formula & space group & system & theory & remark & charge-state +3 formation energy (E_F at the VB maximum) [eV] & charge-state +2 formation energy (E_F at the VB maximum) [eV] & charge-state +1 formation energy (E_F at the VB maximum) [eV] & charge-state 0 formation energy (E_F at the VB maximum) [eV] \\
\hline
MgO₃Zn₂ & Imm2, #44 & Cr dopant on a Mg site (Cr(Mg)), at the chemical potential limit most favorable to the defect & r²SCAN with HSE06 band edges & further charges may be stable & -2.87 & -3.08 & -1.19 & 2.00 \\